formula	symmetry	functional	remark	result
HfPdCuAl	F4̄3m	DFT-r2SCAN	-	elastic constant (C11) 189 GPa; elastic constant (C12) 145 GPa; elastic constant (C44) 64.8 GPa
MgSc₆Se₈	Fm3̄m	DFT-r2SCAN	-	elastic constant (C11) 178 GPa; elastic constant (C12) 27.4 GPa; elastic constant (C44) 37.8 GPa
Sm(NO₃)₃·6H₂O	P1̄	r2SCAN+rVV10	-	elastic constant (C45) 1.3 GPa; elastic constant (C46) 1.2 GPa; elastic constant (C56) 0.5 GPa
C₁₀H₇Br₃N₂O	P1̄	r2SCAN+rVV10	-	elastic constant (C24) -3.6 GPa; elastic constant (C25) -3.2 GPa; elastic constant (C26) 0.2 GPa; elastic constant (C34) 0.8 GPa; elastic constant (C35) -2.4 GPa; elastic constant (C36) -1.7 GPa
AgRhF6	P-1	DFT-r2SCAN	-	elastic constant (C45) -0.5 GPa; elastic constant (C46) -6.0 GPa; elastic constant (C56) -11.6 GPa
Cs₂MnS₂	Ibam	r2SCAN+rVV10	-	elastic constant (C11) 34.1 GPa; elastic constant (C12) 19.5 GPa; elastic constant (C13) 16.8 GPa; elastic constant (C22) 43.9 GPa; elastic constant (C23) 11.1 GPa; elastic constant (C33) 58.6 GPa
CuMnO3	P-1	r2SCAN+U	-	elastic constant (C24) 20.0 GPa; elastic constant (C25) -7.0 GPa; elastic constant (C26) 3.9 GPa; elastic constant (C34) 46.6 GPa; elastic constant (C35) -25.5 GPa; elastic constant (C36) 10.2 GPa
α-barium hexafluorozirconate	-	DFT-r2SCAN	-	elastic constant (C44) 17.5 GPa; elastic constant (C55) 27.2 GPa; elastic constant (C66) 28.9 GPa; elastic constant (C15) -13.1 GPa; elastic constant (C25) 2.9 GPa; elastic constant (C35) -1.0 GPa
CaInIrO6	P-31c	DFT-r2SCAN	-	elastic constant (C11) 211 GPa; elastic constant (C12) 118 GPa; elastic constant (C13) 63.9 GPa; elastic constant (C33) 86.3 GPa; elastic constant (C44) 47.9 GPa; elastic constant (C15) 9.9 GPa
Fe₁₄CoGe	Cmmm	DFT-r2SCAN	-	elastic constant (C44) 45.6 GPa; elastic constant (C55) 112 GPa; elastic constant (C66) 111 GPa
ZnGeP₂ (zinc germanium phosphide)	P4̄m2	DFT-r2SCAN	-	elastic constant (C11) 169 GPa; elastic constant (C12) 25.5 GPa; elastic constant (C13) 59.1 GPa; elastic constant (C33) 138 GPa; elastic constant (C44) 69.6 GPa; elastic constant (C66) 37.5 GPa
BaP₂	Pc	r2SCAN+rVV10	-	elastic constant (C44) 26.4 GPa; elastic constant (C55) 31.6 GPa; elastic constant (C66) 20.2 GPa; elastic constant (C15) -10.8 GPa; elastic constant (C25) -0.4 GPa; elastic constant (C35) 1.3 GPa
NiSn(PO4)2	P21/m	r2SCAN+U	-	elastic constant (C11) 131 GPa; elastic constant (C12) 17.3 GPa; elastic constant (C13) 38.6 GPa; elastic constant (C22) 145 GPa; elastic constant (C23) 6.7 GPa; elastic constant (C33) 137 GPa
SbSiTe₃	R3̄	r2SCAN+rVV10	-	elastic constant (C15) 6.0 GPa
KEuPS₄	Pnma	r2SCAN+rVV10	-	elastic constant (C44) 6.8 GPa; elastic constant (C55) 1.7 GPa; elastic constant (C66) 14.5 GPa
TaVB₃	Cmcm	DFT-r2SCAN	-	elastic constant (C44) 233 GPa; elastic constant (C55) 280 GPa; elastic constant (C66) 234 GPa
BaPt₂Zn₃	Cmcm	DFT-r2SCAN	-	elastic constant (C11) 112 GPa; elastic constant (C12) 71.4 GPa; elastic constant (C13) 46.7 GPa; elastic constant (C22) 136 GPa; elastic constant (C23) 78.4 GPa; elastic constant (C33) 197 GPa
LiGeTe₂	P1̄	r2SCAN+rVV10	-	elastic constant (C44) 18.3 GPa; elastic constant (C55) 14.0 GPa; elastic constant (C66) 12.7 GPa; elastic constant (C14) -1.3 GPa; elastic constant (C15) 0.1 GPa; elastic constant (C16) -2.4 GPa
Ca₆Mg₃Al	P2₁/m	DFT-r2SCAN	-	elastic constant (C46) 5.8 GPa
Pu₂F₅	C2/c	DFT-r2SCAN	-	elastic constant (C11) 163 GPa; elastic constant (C12) 60.1 GPa; elastic constant (C13) 73.6 GPa; elastic constant (C22) 116 GPa; elastic constant (C23) 67.5 GPa; elastic constant (C33) 149 GPa
Ti₅NbIn₄	P4/mmm	DFT-r2SCAN	elastically unstable	elastic constant (C11) 98.4 GPa; elastic constant (C12) 123 GPa; elastic constant (C13) 74.9 GPa; elastic constant (C33) 139 GPa; elastic constant (C44) 72.7 GPa; elastic constant (C66) 85.2 GPa
CuMgScSe3	P21/m	DFT-r2SCAN	-	elastic constant (C11) 100 GPa; elastic constant (C12) 30.3 GPa; elastic constant (C13) 39.7 GPa; elastic constant (C22) 144 GPa; elastic constant (C23) 33.9 GPa; elastic constant (C33) 106 GPa
GdCBr	C2/m	r2SCAN+rVV10	-	elastic constant (C46) -4.4 GPa
Ni2Zn2Ge	P-3m1	DFT-r2SCAN	-	elastic constant (C11) 231 GPa; elastic constant (C12) 117 GPa; elastic constant (C13) 79.4 GPa; elastic constant (C33) 237 GPa; elastic constant (C44) 58.7 GPa; elastic constant (C14) -10.3 GPa